Calculated properties

crystal  symmetry  case  method  remark  result
In0.6875Al0.3125P/InP0.6875Sb0.3125 on InAs0.125P0.875(001)  -  -  HSE06 + SOC  -  conduction band offset (InP0.6875Sb0.3125 relative to In0.6875Al0.3125P) -0.450 eV; valence band offset (In0.6875Al0.3125P relative to InP0.6875Sb0.3125) -0.746 eV; calculated Eg(In0.6875Al0.3125P) 1.780 eV
KCd2IO6  R3, no. 146  -  r²SCAN  -  E above hull 0.0 meV/atom; energy of cohesion 3.15 eV/atom; ρ_calc 5.63 g/cc; formation energy E_f calculated with spin–orbit coupling (SOC) -1.013 eV/atom
Ti2C  I41/amd  Ga substituting for Ti, 1 in 16  r²SCAN  -  density of states within about 0.4 eV of the Fermi energy 0.545 states/eV per atom
Co2PtSiGe  Amm2, no. 38  -  AM05  doubtful: it includes the strain energy of another functional's geometry  formation energy -0.2 eV/atom
Pd12Cu3Au  P4/mmm, no. 123  -  r²SCAN  -  C11 218 GPa; C12 159 GPa; C13 160 GPa; C33 216 GPa; C44 72.2 GPa; C66 73.7 GPa
PdAu2Sn4  R-3m  -  HSE  -  lowest ω_opt(Γ) (< 0 if imaginary) 16.74 1/cm
CdZnTe2  Cm, no. 8  Te antisite on the Zn site, Wyckoff position 2a (0.49, 0, 0.49)  r2SCAN+rVV10 with HSE06 band edges  -  (2+/+) charge transition level above the VBM 0.10 eV; (2+/+) charge transition level below the CBM 1.73 eV; (+/0) charge transition level above the VBM 0.42 eV; (+/0) charge transition level below the CBM 1.41 eV; (0/-) charge transition level above the VBM 1.14 eV; (0/-) charge transition level below the CBM 0.70 eV
C16H11BrCl2O2  P-1, no. 2  -  r2SCAN+rVV10  -  formation energy -0.1 eV/atom